{"formula": "hexagonal YPtP", "sg": "P-6m2, #187", "xc": "r2SCAN", "vibrational entropy (50 K) [J/(mol K)]": 13.2, "vibrational entropy (100 K) [J/(mol K)]": 39.3, "vibrational entropy (200 K) [J/(mol K)]": 78.9, "vibrational entropy (298 K) [J/(mol K)]": 105.9, "vibrational entropy (600 K) [J/(mol K)]": 156.0, "vibrational entropy (1000 K) [J/(mol K)]": 193.8}
{"formula": "cubic SrCaAuAs", "sg": "F-43m, #216", "xc": "r2SCAN+rVV10", "vibrational entropy (50 K) [J/(mol K)]": 34.4, "vibrational entropy (100 K) [J/(mol K)]": 80.8, "vibrational entropy (200 K) [J/(mol K)]": 142.4, "vibrational entropy (298 K) [J/(mol K)]": 180.4, "vibrational entropy (600 K) [J/(mol K)]": 249.2, "vibrational entropy (1000 K) [J/(mol K)]": 300.0}
{"formula": "monoclinic Ba5SnTe6", "sg": "C2/m, #12", "xc": "r2SCAN+rVV10", "vibrational entropy (50 K) [J/(mol K)]": 137, "vibrational entropy (100 K) [J/(mol K)]": 301, "vibrational entropy (200 K) [J/(mol K)]": 496, "vibrational entropy (298 K) [J/(mol K)]": 612, "vibrational entropy (600 K) [J/(mol K)]": 820, "vibrational entropy (1000 K) [J/(mol K)]": 973}
{"formula": "triclinic C14H12CdN8S2", "sg": "P-1, #2", "xc": "r2SCAN+rVV10", "vibrational entropy (50 K) [J/(mol K)]": 70, "vibrational entropy (100 K) [J/(mol K)]": 178, "vibrational entropy (200 K) [J/(mol K)]": 352, "vibrational entropy (298 K) [J/(mol K)]": 492, "vibrational entropy (600 K) [J/(mol K)]": 844, "vibrational entropy (1000 K) [J/(mol K)]": 1188}
{"formula": "tetragonal Sc2Rh4ZnGa", "sg": "P4/mmm, #123", "xc": "r2SCAN", "vibrational entropy (50 K) [J/(mol K)]": 17.6, "vibrational entropy (100 K) [J/(mol K)]": 76.0, "vibrational entropy (200 K) [J/(mol K)]": 181.6, "vibrational entropy (298 K) [J/(mol K)]": 253.6, "vibrational entropy (600 K) [J/(mol K)]": 388.8, "vibrational entropy (1000 K) [J/(mol K)]": 489.6}
{"formula": "LiMnVF6", "sg": "P321", "xc": "r2SCAN+U", "vibrational entropy (50 K) [J/(mol K)]": 9.9, "vibrational entropy (100 K) [J/(mol K)]": 45.9, "vibrational entropy (200 K) [J/(mol K)]": 129.6, "vibrational entropy (298 K) [J/(mol K)]": 198.9, "vibrational entropy (600 K) [J/(mol K)]": 341.1, "vibrational entropy (1000 K) [J/(mol K)]": 451.8}
{"formula": "Ba5O(PO4)3", "sg": "P63/m", "xc": "r2SCAN", "vibrational entropy (50 K) [J/(mol K)]": 65, "vibrational entropy (100 K) [J/(mol K)]": 183, "vibrational entropy (200 K) [J/(mol K)]": 372, "vibrational entropy (298 K) [J/(mol K)]": 512, "vibrational entropy (600 K) [J/(mol K)]": 813, "vibrational entropy (1000 K) [J/(mol K)]": 1063}
{"formula": "tetragonal Ag3CuS2", "sg": "I41/a, #88", "xc": "r2SCAN", "vibrational entropy (50 K) [J/(mol K)]": 69.0, "vibrational entropy (100 K) [J/(mol K)]": 132.6, "vibrational entropy (200 K) [J/(mol K)]": 216.6, "vibrational entropy (298 K) [J/(mol K)]": 271.8, "vibrational entropy (600 K) [J/(mol K)]": 373.2, "vibrational entropy (1000 K) [J/(mol K)]": 449.4}
{"formula": "monoclinic cesium tetrafluoroarsenate(III) (CsAsF4)", "sg": "P21, #4", "xc": "r2SCAN", "vibrational entropy (50 K) [J/(mol K)]": 45.0, "vibrational entropy (100 K) [J/(mol K)]": 94.2, "vibrational entropy (200 K) [J/(mol K)]": 164.4, "vibrational entropy (298 K) [J/(mol K)]": 213.6, "vibrational entropy (600 K) [J/(mol K)]": 310.2, "vibrational entropy (1000 K) [J/(mol K)]": 385.2}
{"formula": "TbNi2Ge2", "sg": "I4/mmm", "xc": "r2SCAN", "vibrational entropy (50 K) [J/(mol K)]": 19.5, "vibrational entropy (100 K) [J/(mol K)]": 61.0, "vibrational entropy (200 K) [J/(mol K)]": 128.0, "vibrational entropy (298 K) [J/(mol K)]": 173.5, "vibrational entropy (600 K) [J/(mol K)]": 258.0, "vibrational entropy (1000 K) [J/(mol K)]": 321.5}
{"formula": "rhombohedral Mn2CrGeS6", "sg": "R3, #146", "xc": "r2SCAN", "vibrational entropy (50 K) [J/(mol K)]": 18, "vibrational entropy (100 K) [J/(mol K)]": 74, "vibrational entropy (200 K) [J/(mol K)]": 192, "vibrational entropy (298 K) [J/(mol K)]": 278, "vibrational entropy (600 K) [J/(mol K)]": 444, "vibrational entropy (1000 K) [J/(mol K)]": 570}
{"formula": "LaNiSb", "sg": "F-43m", "xc": "r2SCAN", "vibrational entropy (50 K) [J/(mol K)]": 17.4, "vibrational entropy (100 K) [J/(mol K)]": 50.7, "vibrational entropy (200 K) [J/(mol K)]": 96.3, "vibrational entropy (298 K) [J/(mol K)]": 125.1, "vibrational entropy (600 K) [J/(mol K)]": 176.7, "vibrational entropy (1000 K) [J/(mol K)]": 214.8}
{"formula": "hexagonal Ba2RhNbO6", "sg": "P63/mmc, #194", "xc": "r2SCAN", "vibrational entropy (50 K) [J/(mol K)]": 18, "vibrational entropy (100 K) [J/(mol K)]": 63, "vibrational entropy (200 K) [J/(mol K)]": 152, "vibrational entropy (298 K) [J/(mol K)]": 225, "vibrational entropy (600 K) [J/(mol K)]": 379, "vibrational entropy (1000 K) [J/(mol K)]": 501}
{"formula": "LiNd2OsO6", "sg": "P21/c", "xc": "r2SCAN", "vibrational entropy (50 K) [J/(mol K)]": 16, "vibrational entropy (100 K) [J/(mol K)]": 55, "vibrational entropy (200 K) [J/(mol K)]": 138, "vibrational entropy (298 K) [J/(mol K)]": 209, "vibrational entropy (600 K) [J/(mol K)]": 362, "vibrational entropy (1000 K) [J/(mol K)]": 484}
{"formula": "In2AlSb3", "sg": "I-4m2", "xc": "r2SCAN+rVV10", "vibrational entropy (50 K) [J/(mol K)]": 42.6, "vibrational entropy (100 K) [J/(mol K)]": 99.6, "vibrational entropy (200 K) [J/(mol K)]": 183.6, "vibrational entropy (298 K) [J/(mol K)]": 238.8, "vibrational entropy (600 K) [J/(mol K)]": 340.8, "vibrational entropy (1000 K) [J/(mol K)]": 416.4}
{"formula": "orthorhombic Ca3GaN3", "sg": "Cmcm, #63", "xc": "r2SCAN", "vibrational entropy (50 K) [J/(mol K)]": 7.0, "vibrational entropy (100 K) [J/(mol K)]": 35.0, "vibrational entropy (200 K) [J/(mol K)]": 99.4, "vibrational entropy (298 K) [J/(mol K)]": 151.9, "vibrational entropy (600 K) [J/(mol K)]": 261.8, "vibrational entropy (1000 K) [J/(mol K)]": 347.9}
{"formula": "rhombohedral CsCeS2", "sg": "R-3m, #166", "xc": "r2SCAN+rVV10", "vibrational entropy (50 K) [J/(mol K)]": 24.4, "vibrational entropy (100 K) [J/(mol K)]": 62.4, "vibrational entropy (200 K) [J/(mol K)]": 118.8, "vibrational entropy (298 K) [J/(mol K)]": 156.0, "vibrational entropy (600 K) [J/(mol K)]": 224.0, "vibrational entropy (1000 K) [J/(mol K)]": 274.4}
{"formula": "AgFeO4", "sg": "P-1", "xc": "r2SCAN+U", "vibrational entropy (50 K) [J/(mol K)]": 9.6, "vibrational entropy (100 K) [J/(mol K)]": 34.2, "vibrational entropy (200 K) [J/(mol K)]": 85.2, "vibrational entropy (298 K) [J/(mol K)]": 127.8, "vibrational entropy (600 K) [J/(mol K)]": 218.4, "vibrational entropy (1000 K) [J/(mol K)]": 291.6}
{"formula": "NiFeO(PO4)", "sg": "Pnma", "xc": "r2SCAN+U", "vibrational entropy (50 K) [J/(mol K)]": 5.6, "vibrational entropy (100 K) [J/(mol K)]": 27.2, "vibrational entropy (200 K) [J/(mol K)]": 81.6, "vibrational entropy (298 K) [J/(mol K)]": 130.4, "vibrational entropy (600 K) [J/(mol K)]": 240.8, "vibrational entropy (1000 K) [J/(mol K)]": 334.4}
{"formula": "orthorhombic cadmium selenate (CdSeO4)", "sg": "Pmn21, #31", "xc": "r2SCAN", "vibrational entropy (50 K) [J/(mol K)]": 17.4, "vibrational entropy (100 K) [J/(mol K)]": 47.4, "vibrational entropy (200 K) [J/(mol K)]": 100.2, "vibrational entropy (298 K) [J/(mol K)]": 141.0, "vibrational entropy (600 K) [J/(mol K)]": 228.6, "vibrational entropy (1000 K) [J/(mol K)]": 300.6, "observed": "CdSeO4 (phase not stated): standard entropy 164.43 J/(mol K)"}
{"formula": "tetragonal palladium(II) selenide (PdSe)", "sg": "P42/m, #84", "xc": "r2SCAN", "vibrational entropy (50 K) [J/(mol K)]": 7.8, "vibrational entropy (100 K) [J/(mol K)]": 23.8, "vibrational entropy (200 K) [J/(mol K)]": 50.6, "vibrational entropy (298 K) [J/(mol K)]": 68.8, "vibrational entropy (600 K) [J/(mol K)]": 102.4, "vibrational entropy (1000 K) [J/(mol K)]": 127.8}
{"formula": "trigonal YAg2ScO4", "sg": "P-3m1, #164", "xc": "r2SCAN", "vibrational entropy (50 K) [J/(mol K)]": 29.6, "vibrational entropy (100 K) [J/(mol K)]": 72.0, "vibrational entropy (200 K) [J/(mol K)]": 147.2, "vibrational entropy (298 K) [J/(mol K)]": 207.2, "vibrational entropy (600 K) [J/(mol K)]": 332.8, "vibrational entropy (1000 K) [J/(mol K)]": 431.2}
{"formula": "monoclinic Y2MgMnO6", "sg": "P21/c, #14", "xc": "r2SCAN+U", "vibrational entropy (50 K) [J/(mol K)]": 6, "vibrational entropy (100 K) [J/(mol K)]": 32, "vibrational entropy (200 K) [J/(mol K)]": 103, "vibrational entropy (298 K) [J/(mol K)]": 169, "vibrational entropy (600 K) [J/(mol K)]": 318, "vibrational entropy (1000 K) [J/(mol K)]": 439}
{"formula": "rhombohedral Sr6Cr9O2S22", "sg": "R-3, #148", "xc": "r2SCAN", "vibrational entropy (50 K) [J/(mol K)]": 125, "vibrational entropy (100 K) [J/(mol K)]": 378, "vibrational entropy (200 K) [J/(mol K)]": 831, "vibrational entropy (298 K) [J/(mol K)]": 1162, "vibrational entropy (600 K) [J/(mol K)]": 1802, "vibrational entropy (1000 K) [J/(mol K)]": 2289}
{"formula": "CaTm2S4", "sg": "Pnma", "xc": "r2SCAN", "vibrational entropy (50 K) [J/(mol K)]": 21.0, "vibrational entropy (100 K) [J/(mol K)]": 68.6, "vibrational entropy (200 K) [J/(mol K)]": 155.4, "vibrational entropy (298 K) [J/(mol K)]": 217.7, "vibrational entropy (600 K) [J/(mol K)]": 334.6, "vibrational entropy (1000 K) [J/(mol K)]": 422.8}
{"formula": "FeU2S5", "sg": "C2/c", "xc": "r2SCAN", "vibrational entropy (50 K) [J/(mol K)]": 28.8, "vibrational entropy (100 K) [J/(mol K)]": 86.4, "vibrational entropy (200 K) [J/(mol K)]": 187.2, "vibrational entropy (298 K) [J/(mol K)]": 258.4, "vibrational entropy (600 K) [J/(mol K)]": 392.0, "vibrational entropy (1000 K) [J/(mol K)]": 492.8}
{"formula": "Na4BaCl6", "sg": "Cmcm", "xc": "r2SCAN+rVV10", "vibrational entropy (50 K) [J/(mol K)]": 45, "vibrational entropy (100 K) [J/(mol K)]": 144, "vibrational entropy (200 K) [J/(mol K)]": 300, "vibrational entropy (298 K) [J/(mol K)]": 403, "vibrational entropy (600 K) [J/(mol K)]": 590, "vibrational entropy (1000 K) [J/(mol K)]": 729}
{"formula": "BaGd2O4", "sg": "Pnma", "xc": "r2SCAN", "vibrational entropy (50 K) [J/(mol K)]": 16.8, "vibrational entropy (100 K) [J/(mol K)]": 56.0, "vibrational entropy (200 K) [J/(mol K)]": 129.5, "vibrational entropy (298 K) [J/(mol K)]": 186.2, "vibrational entropy (600 K) [J/(mol K)]": 298.9, "vibrational entropy (1000 K) [J/(mol K)]": 386.4}
{"formula": "monoclinic CoMn2Ti2S8", "sg": "C2/m, #12", "xc": "r2SCAN", "vibrational entropy (50 K) [J/(mol K)]": 25, "vibrational entropy (100 K) [J/(mol K)]": 98, "vibrational entropy (200 K) [J/(mol K)]": 246, "vibrational entropy (298 K) [J/(mol K)]": 358, "vibrational entropy (600 K) [J/(mol K)]": 572, "vibrational entropy (1000 K) [J/(mol K)]": 736}
{"formula": "rhombohedral CuIn4SnS8", "sg": "R3m, #160", "xc": "r2SCAN", "vibrational entropy (50 K) [J/(mol K)]": 59, "vibrational entropy (100 K) [J/(mol K)]": 165, "vibrational entropy (200 K) [J/(mol K)]": 344, "vibrational entropy (298 K) [J/(mol K)]": 469, "vibrational entropy (600 K) [J/(mol K)]": 703, "vibrational entropy (1000 K) [J/(mol K)]": 879}
{"formula": "orthorhombic Zn2PdO4", "sg": "Imma, #74", "xc": "r2SCAN", "vibrational entropy (50 K) [J/(mol K)]": 7.7, "vibrational entropy (100 K) [J/(mol K)]": 31.5, "vibrational entropy (200 K) [J/(mol K)]": 85.4, "vibrational entropy (298 K) [J/(mol K)]": 133.0, "vibrational entropy (600 K) [J/(mol K)]": 238.0, "vibrational entropy (1000 K) [J/(mol K)]": 323.4}
{"formula": "double perovskite barium magnesium tungstate (Ba2MgWO6)", "xc": "r2SCAN", "vibrational entropy (50 K) [J/(mol K)]": 16, "vibrational entropy (100 K) [J/(mol K)]": 59, "vibrational entropy (200 K) [J/(mol K)]": 148, "vibrational entropy (298 K) [J/(mol K)]": 220, "vibrational entropy (600 K) [J/(mol K)]": 373, "vibrational entropy (1000 K) [J/(mol K)]": 496}